First-principles data

Task: estimate the r²SCAN result for W2Co intermetallic in I4/mcm.
Answer: mean Bader charge (W) 0.40 e and mean Bader charge (Co) -0.81 e

Q: What does r²SCAN give for Zr2Cr3Ir intermetallic in Cmcm?
A: The net moment is 0.3 μB/atom.

Q: What does r2SCAN+rVV10 give for the neodymium monosulfide (100)/potassium nickel trifluoride (100) interface?
A: The shortest distance across is 2.36 Å and the interface dipole is -0.79 eV.

Q: What does r²SCAN give for Sc3Rh2Al intermetallic in P4/mmm?
A: The unscreened plasma energy of free electrons is 4.25 eV, the least unscreened plasma energy over polarisations is 3.47 eV, the lowest plasmon is 12.96 eV, the plasmonic quality −ε1/ε2 at 633 nm is 0.11, the sunlight absorbed by an opaque piece is 45 % and the daylight through a 10 nm film is 31 %.

Task: estimate the HSE12s result for La4Te3 (lanthanum telluride) in R-3m.
Answer: volume 36 Å³/atom

Q: What does HSE06 give for BaCo3V2O8(OH)2 in R-3m?
A: The sizes of the largest moments within atomic spheres (Co) is 2.56 μB.

Task: estimate the r2SCAN+rVV10 shifted to the HSE06 gap result for Ba6Nb5S17 (barium niobium sulfide) in P1.
Answer: theoretical onset above band gap 0.10 eV, onset of direct absorption at 10 per μm 0.65 eV, direct absorption at 589 nm 15 per μm and efficiency of an ideal solar cell 0.5 μm thick by direct absorption 14.9 %

Task: estimate the HSE06 result for AgZnInTe3 (silver zinc indium telluride) in Cm.
Answer: theoretical band gap 1.0 eV

Q: What does r2SCAN+SOC give for CuSnBi intermetallic in I4mm?
A: The density of states within about 0.2 eV of the Fermi level is 0.369 states/eV per atom.

Task: estimate the r²SCAN result for AcGaIrO6 (actinium gallium iridium oxide) in P312.
Answer: distance to the next valence band of its spin 0.06 eV

Task: estimate the r²SCAN result for BaCaInGa intermetallic in F-43m.
Answer: states at the Fermi level per eV per atom of its element (Ba 5d) 0.30, states at the Fermi level per eV per atom of its element (Ca 3d) 0.25, states at the Fermi level per eV per atom of its element (In 5s) 0.034, states at the Fermi level per eV per atom of its element (In 5p) 0.48, states at the Fermi level per eV per atom of its element (Ga 4s) 0.055 and states at the Fermi level per eV per atom of its element (Ga 4p) 0.48

Task: estimate the r²SCAN result for LaTiSn3 intermetallic in P63/mmc.
Answer: mean Bader charge (La) 1.47 e, mean Bader charge (Ti) 1.07 e and mean Bader charge (Sn) -0.85 e